| compound | symmetry | case | theory | remark | low-frequency dielectric constant | experimental value |
|---|---|---|---|---|---|---|
| Cs2MgPbSe3S | Cm, no. 8 | - | PBEsol | doubtful | 9 | - |
| La2(CN2)3 | C2/m, no. 12 | - | r2SCAN | - | 12 | - |
| ZnGe(PO4)2 | C2/m, no. 12 | - | r2SCAN | - | 12 | - |
| AuCl | I41/amd, no. 141 | - | r2SCAN and r2SCAN+rVV10 | - | 6 | - |
| Na3AuSe2 | R-3c, no. 167 | with the lattice vectors of Na3AuS2 | r2SCAN | - | 7 | - |
| CsCdAs3O6 | R3, no. 146 | - | PBEsol | - | 9 | - |
| ScAlSe3 | Ama2, no. 40 | - | r2SCAN and r2SCAN+rVV10 | - | 10 | - |
| YTeF | P63mc | - | PBEsol+D3(BJ) | doubtful | 15 | - |
| Cu2ZnBr2I2 | P1, no. 1 | - | PBEsol | - | 7 | - |
| AsO2 | Pnma, no. 62 | - | r2SCAN and r2SCAN+rVV10 | - | 10 | - |
| KPbSb | P63mc, no. 186 | - | PBEsol | doubtful | 16 | - |
| Tl2PbI4 | C2/m, no. 12 | - | PBEsol | - | 21 | - |
| LaCoIrO6 | P312, no. 149 | - | r2SCAN+U and HSE06 | - | 20 | - |
| Rb2AgBr3 | Pnma, no. 62 | - | r2SCAN and r2SCAN+rVV10 | - | 5 | - |
| low clinoenstatite MgSiO3 | - | - | r2SCAN | - | 7 | static permittivity 6 (clinoenstatite) |
| LuCuO2 | P63/mmc | - | r2SCAN | - | 10 | - |